[r2SCANh] SnTi₁₅Sr₈Ba₈O₄₈ (space group No. 44): calculated energy gap = 3.15 eV
[HSE06] Zn₂BiCsCl₈ (space group No. 148): calculated energy gap = 4.54 eV